First-principles data

| Crystal | Space group | Functional | Remark | Result |
|---|---|---|---|---|
| C$_{12}$H$_{16}$N$_2$O$_5$ | P-1 | r2SCAN+rVV10 | - | convex hull distance ΔE$_{hull}$ 138 meV atom⁻¹; cohesive energy of the solid 4.80 eV/atom; crystal density 1.50 g cm⁻³ |
| Cr$_2$BiAgO$_8$ | P-3m1 | DFT-r2SCAN | - | convex hull distance ΔE$_{hull}$ 53 meV atom⁻¹; cohesive energy of the solid 4.39 eV/atom; crystal density 4.77 g cm⁻³; E$_{form}$ (SOC) -1.435 eV/atom |
| K2Hg3Br8 | C2/m | r2SCAN+rVV10 | - | convex hull distance ΔE$_{hull}$ 39 meV atom⁻¹; cohesive energy of the solid 2.19 eV/atom; crystal density 4.87 g cm⁻³; E$_{form}$ (SOC) -0.957 eV/atom |
| GaLaOS$_2$ | Pca2$_1$ | DFT-r2SCAN | - | convex hull distance ΔE$_{hull}$ 0.0 meV atom⁻¹; cohesive energy of the solid 5.27 eV/atom; crystal density 4.75 g cm⁻³ |
| Tm2HgSe4 | Fd-3m | r2SCAN+rVV10 | 4f levels left out | convex hull distance ΔE$_{hull}$ 18 meV atom⁻¹; crystal density 7.34 g cm⁻³; E$_{form}$ (SOC) -1.608 eV/atom |
| Na$_2$RbBO$_3$ | Pmmn | DFT-r2SCAN | - | convex hull distance ΔE$_{hull}$ 0.0 meV atom⁻¹; cohesive energy of the solid 4.66 eV/atom; crystal density 3.32 g cm⁻³ |
| PuTlGeS$_3$ | P2$_1$/m | r2SCAN+rVV10 | - | convex hull distance ΔE$_{hull}$ 88 meV atom⁻¹; cohesive energy of the solid 4.28 eV/atom; crystal density 6.54 g cm⁻³; E$_{form}$ (SOC) -1.020 eV/atom |
| LiZn2ReN4 | Pmn21 | DFT-r2SCAN | - | convex hull distance ΔE$_{hull}$ 0.0 meV atom⁻¹; cohesive energy of the solid 4.29 eV/atom; crystal density 6.54 g cm⁻³; E$_{form}$ (SOC) -0.381 eV/atom |
| CrRb$_3$Br$_6$ | R-3c | r2SCAN+U+rVV10 | - | convex hull distance ΔE$_{hull}$ 18 meV atom⁻¹; crystal density 3.74 g cm⁻³ |
| PuCaLi$_2$F$_8$ | I-4 | DFT-r2SCAN | - | convex hull distance ΔE$_{hull}$ 0.0 meV atom⁻¹; cohesive energy of the solid 5.06 eV/atom; crystal density 5.09 g cm⁻³; E$_{form}$ (SOC) -3.783 eV/atom |
| U$_6$Pd$_4$Rb$_2$S$_{17}$ | P4/mnc | DFT-r2SCAN | - | convex hull distance ΔE$_{hull}$ 0.0 meV atom⁻¹; cohesive energy of the solid 4.95 eV/atom; crystal density 6.14 g cm⁻³; E$_{form}$ (SOC) -1.474 eV/atom |
| Mg3SnCl8 | R-3m | r2SCAN+rVV10 | - | convex hull distance ΔE$_{hull}$ 62 meV atom⁻¹; cohesive energy of the solid 3.53 eV/atom; crystal density 2.72 g cm⁻³; E$_{form}$ (SOC) -1.912 eV/atom |